Calculated properties

r2SCAN predicts that a Ba3Pd2Tl(11-21) slab (space group P-3m1, trigonal) has a surface energy γ of 0.39 J/m². PBEsol gives a (11-20)-oriented surface of millerite (nickel(II) sulfide) (space group R3m, rhombohedral) (9.4 Å thick film) a surface energy γ of 0.82 J/m².